First-principles data

Q: What does PBEsol give for a (100)-oriented surface of tetragonal YAuBi₂ (P4/nmm, tetragonal) (9.2 Å thick) (remark: doubtful)?
A: The density of states within about 0.2 eV of the Fermi energy is 0.537 states/eV per atom.

Task: estimate the r2SCAN result for ZrNb6Au (Amm2) (on the lattice of TaNb6Au).
Answer: density of states within about 0.2 eV of the Fermi energy 0.823 states/eV per atom